Compound; Space group; System; Theory; Result
monoclinic LiPa2O5; #15; -; HSE06; calculated min. direct gap 0.40 eV
monoclinic BiSBr; #11; ultrathin sheet, 3L; r2SCAN+D3(BJ); cleavage energy 0.24 J m⁻²